Computed values

Crystal & Space group & Theory & Result \\
\hline
LiScCrAs$_{2}$ & Pnma & r2SCAN+rVV10 & conventional cell volume 363.8 Å³; number of atoms in the cell 20; volume per atom 18.19 Å³ \\
CsRb₂ThBr₈ & P2/m & r2SCAN+rVV10 & conventional cell volume 437.9 Å³; number of formula units Z 1 \\
CuGePS & R3m & HSE06+D3 & conventional cell volume (hexagonal axes) 217.9 Å³; number of formula units Z 3; volume per atom 18.16 Å³ \\
ZrTiNi$_{2}$Ge$_{4}$ & P4mm & DFT (PBEsol) & conventional cell volume 119.9 Å³; number of formula units Z 1 \\
MgGa$_{4}$ & P$\bar{3}$m1 & r2SCAN+rVV10 & conventional cell volume 91.80 Å³; number of formula units Z 1 \\
ZrRuNiAl & F$\bar{4}$3m & PET-OMat-S (machine-learned potential) & conventional cell volume 240.8 Å³; number of atoms in the cell 16; volume per atom 15.05 Å³ \\
Er4MnS7 & Cm & DFT (PBE) & conventional cell volume 515.5 Å³; number of formula units Z 2 \\
MoRh2Zn & Pmmm & r2SCAN+SOC & conventional cell volume 56.23 Å³; number of formula units Z 1; volume per atom 14.06 Å³ \\
In$_{4}$Ga & P4/nbm & DFT (r2SCAN) & conventional cell volume 253.7 Å³; number of atoms in the cell 10 \\
HfCo$_{2}$NiSi$_{4}$ & Pm & DFT (PBE) & conventional cell volume 107.3 Å³; number of formula units Z 1 \\
Na$_{2}$Cu$_{2}$ZrTe$_{4}$ & C2/m & DFT (PBEsol) & conventional cell volume 447.0 Å³; number of atoms in the cell 18 \\
LuCo2 & I41/amd & DFT (r2SCAN) & conventional cell volume (Z = 4) 176.0 Å³ \\